Formula & Symmetry & System & Functional & Result \\
\hline
YTeO3(NO3) & Cmce & - & r²SCAN+rVV10 & calculated least direct gap 3.14 eV; calculated band gap with spin-orbit coupling 3.14 eV \\
ordered Mg$_2$Sn$_{0.5}$Si$_{0.5}$ & R$\bar{3}$m, #166 & - & r²SCAN & calculated least direct gap 0.98 eV; calculated band gap with spin-orbit coupling 0.05 eV \\
C12H15ClN2O5 & P-1 & - & HSE & calculated least direct gap 4.34 eV; calculated band gap with spin-orbit coupling 4.34 eV \\
AgPuRuO6 & C2/c & - & HSE & calculated least direct gap 1.35 eV \\
SrHI$_3$O$_9$ & P2$_1$/c, #14 & geometry: r2SCAN & r²SCANh & calculated least direct gap 4.45 eV \\
C7H11N3O5 & P21 & - & HSE & calculated least direct gap 6.14 eV; calculated band gap with spin-orbit coupling 6.08 eV \\
ordered Cs$_{1.5}$Rb$_{0.5}$SeO$_3$ & P$\bar{3}$m1, #164 & - & HSE & calculated least direct gap 5.64 eV; calculated band gap with spin-orbit coupling 5.54 eV \\
Yb$_2$YTaO$_7$ & Cmcm, #63 & - & r²SCAN & calculated least direct gap 0.86 eV; calculated band gap with spin-orbit coupling 0.70 eV \\
Li2ZnGe & F-43m & - & r²SCAN+D4 & calculated least direct gap 1.05 eV \\
ordered NaIn$_{0.5}$Al$_{0.5}$Te$_2$ & I$\bar{4}$, #82 & - & HSE & calculated least direct gap 2.54 eV; calculated band gap with spin-orbit coupling 2.34 eV; calculated least direct gap with spin-orbit coupling 2.34 eV \\
CsP & P2$_1$2$_1$2$_1$, #19 & - & r²SCAN+rVV10 & calculated least direct gap 1.09 eV \\
Rb$_2$PaF$_7$ & C2/c, #15 & - & HSE & calculated least direct gap 6.40 eV; calculated band gap with spin-orbit coupling 6.02 eV; calculated least direct gap with spin-orbit coupling 6.02 eV \\